Computed values

[HSE] CH8GaN (space group C2/c): calculated energy band gap = 6.42 eV
[SevenNet-0 (machine-learned potential)] Ti2PtNiCu2Al2 (space group P-4m2): lowest zone-center optical phonon frequency (negative if imaginary) = -36.85 cm-1
[r²SCAN] ScTiCo (space group P-62m): bulk modulus B0 = 118 GPa
[r²SCAN+rVV10 and r²SCAN] Ba2TeSe5 (space group Cm): C46 = -11.1 GPa
[HSE06 + SOC] YCu4In (space group F-43m), CB electrons: thermopower S with 1e+18 carriers/cm³ at 600 K = 11 μV K⁻¹, thermopower S with 1e+19 carriers/cm³ at 600 K = 2 μV K⁻¹, thermopower S with 1e+20 carriers/cm³ at 600 K = -55 μV K⁻¹
[HSE] Mg4B15Ge (space group Cm), middle pair: calculated largest energy gap near the Fermi level = 0.715 eV, calculated energy gap between occupied and unoccupied states = 0.715 eV
[r²SCAN] (1 1 0) Ba3Zn6Si4TeO20 surface (space group C2/m), terminated by O over Zn (out of ZnO) and O, from the bulk band edges: surface EA = 3.14 eV
[r²SCAN] PtAg2 (space group P-3m1): elastic shear modulus = 49.4 GPa, Young's modulus of elasticity = 134 GPa, Poisson's ratio = 0.36, crystallographic density Dx = 13.9 g/cm³, bulk modulus (K) = 154 GPa, A^U = 1.5